Calculated properties

Q: What does DFT-PBEsol give for trigonal HgMg2P2 (P3m1, no. 156)?
A: The computed E_gap is 0.21 eV.